{"formula": "hcp Sr", "sg": "P63/mmc", "xc": "DFT-PBEsol", "unit-cell volume [Å³]": 104.5, "number of atoms in the cell": 2}
{"formula": "cubic perovskite CsCdF3", "sg": "Pm-3m", "xc": "PBE+D4", "volume of the unit cell (Z = 1) [Å³]": 94.09}
{"formula": "tetragonal Na2MnSiSe4", "sg": "P-4, No. 81", "xc": "DFT-PBEsol", "remark": "doubtful: it relaxed to a cell whose proportions differ from the given one's by over 8%", "unit cell volume (8 atoms) [Å³]": 203.6}
{"formula": "hexagonal HoRh3B2", "sg": "P6/mmm, No. 191", "xc": "DFT-r2SCAN", "cell volume [Å³]": 77.88, "number of atoms in the cell": 6}
{"formula": "bcc rubidium", "xc": "DFT-PBEsol", "volume of the conventional unit cell [Å³]": 173.1, "number of atoms in the cell": 2}
{"formula": "pyrite-type rhodium diselenide", "sg": "Pa-3, No. 205", "xc": "DFT-PBE", "unit cell volume (Z = 4) [Å³]": 226.5, "volume per atom [Å³]": 18.88}
{"formula": "tetragonal ZrAgGa2", "sg": "P4/mmm, No. 123", "xc": "DFT (LDA)", "conventional cell volume [Å³]": 66.48, "number of atoms in the cell": 4}
{"formula": "Sn2Zn2Se3Te", "sg": "C2", "xc": "DFT-r2SCAN", "remark": "doubtful: it relaxed to a cell whose proportions differ from the given one's by over 8%", "unit cell volume (16 atoms) [Å³]": 444.9}
{"formula": "SrOsO3", "sg": "Pnma", "xc": "DFT-r2SCAN", "unit cell volume [Å³]": 246.6, "number of formula units Z": 4}
{"formula": "HfScW2VMo", "sg": "Cm", "xc": "DFT-r2SCAN", "volume of the unit cell [Å³]": 212.2, "number of formula units Z": 2, "volume per atom [Å³]": 17.68}
{"formula": "HfSiSe", "sg": "P4/nmm", "xc": "DFT-r2SCAN", "unit cell volume (6 atoms) [Å³]": 115.7, "volume per atom [Å³]": 19.28}
{"formula": "monoclinic LiBi2GaO4F2", "sg": "P2/c, No. 13", "xc": "DFT-HSE06", "volume of the unit cell [Å³]": 268.2, "number of formula units Z": 2}
{"formula": "trigonal HfNbSe3Te", "sg": "P3m1, No. 156", "xc": "rVV10", "cell volume (Z = 1) [Å³]": 153.1}
{"formula": "tetragonal Hf6ZnIn", "sg": "P4/mmm, No. 123", "xc": "DFT-r2SCAN", "unit cell volume (8 atoms) [Å³]": 164.8}
{"formula": "La3In", "sg": "P63/mmc", "xc": "DFT-r2SCAN", "volume of the conventional unit cell [Å³]": 263.7, "number of formula units Z": 2, "volume per atom [Å³]": 32.96}
{"formula": "cubic NaHgPbAs", "sg": "F-43m, No. 216", "xc": "r2SCAN+rVV10", "unit-cell volume [Å³]": 398.1, "number of atoms in the cell": 16}
{"formula": "tetragonal HfTi2Hg3", "sg": "P4/mmm, No. 123", "xc": "DFT-r2SCAN", "conventional cell volume [Å³]": 115.4, "number of atoms in the cell": 6}
{"formula": "cubic LiMgCuSi", "sg": "F-43m, No. 216", "xc": "DFT-PBE", "cell volume (Z = 4) [Å³]": 223.7, "volume per atom [Å³]": 13.98}
{"formula": "RhIrCu6", "sg": "P4/mmm", "xc": "DFT-PBEsol", "unit cell volume [Å³]": 96.26, "number of atoms in the cell": 8, "volume per atom [Å³]": 12.03}
{"formula": "Cu3Au-type NaPb3", "xc": "DFT-r2SCAN", "unit-cell volume (4 atoms) [Å³]": 116.8}
{"formula": "orthorhombic K2PdTeO5", "sg": "Imma, No. 74", "xc": "DFT-r2SCAN", "unit cell volume (Z = 4) [Å³]": 520.6}
{"formula": "orthorhombic molybdenum digermanide", "sg": "Fddd, No. 70", "xc": "DFT-PBEsol", "remark": "doubtful: it relaxed to a cell whose proportions differ from the given one's by over 8%", "unit cell volume [Å³]": 357.4, "number of atoms in the cell": 24}
{"formula": "tetragonal strontium hafnate", "sg": "I4/mcm, No. 140", "xc": "MACE-MPA-0 (machine-learned potential)", "cell volume V [Å³]": 278.9, "number of formula units Z": 4}
{"formula": "trigonal Na3Cl2Br", "sg": "P-3m1, No. 164", "xc": "DFT-PBEsol", "volume of the unit cell [Å³]": 139.2, "number of atoms in the cell": 6}
{"formula": "orthorhombic magnesium sesquicarbide", "sg": "Pnnm, No. 58", "xc": "PBEsol+D3", "cell volume (Z = 2) [Å³]": 124.9}
{"formula": "monoclinic NiSbSe4", "sg": "P2/m, No. 10", "xc": "DFT-PBE", "volume of the unit cell (6 atoms) [Å³]": 136.4}
{"formula": "triclinic K2In2IBr5", "sg": "P1, No. 1", "xc": "DFT-r2SCAN", "volume of the unit cell [Å³]": 378.1, "number of formula units Z": 1, "volume per atom [Å³]": 37.80}
{"formula": "VRuAs", "sg": "F-43m", "xc": "DFT (LDA)", "unit cell volume [Å³]": 183.8, "number of formula units Z": 4, "volume per atom [Å³]": 15.32}
{"formula": "rhombohedral Hf12TiN7", "sg": "R-3, No. 148", "xc": "DFT-r2SCAN", "cell volume (hexagonal axes) [Å³]": 888.6, "number of formula units Z": 3}
{"formula": "AlIn3Ga4As6Sb2", "sg": "Pm", "xc": "DFT-PBEsol", "unit cell volume [Å³]": 420.0, "number of formula units Z": 1}
{"formula": "triclinic In2WO3", "sg": "P-1, No. 2", "xc": "DFT-HSE06", "cell volume [Å³]": 1173, "number of atoms in the cell": 72}
{"formula": "Li8Zr2N5", "sg": "Imm2", "xc": "DFT-r2SCAN", "unit cell volume (30 atoms) [Å³]": 328.2}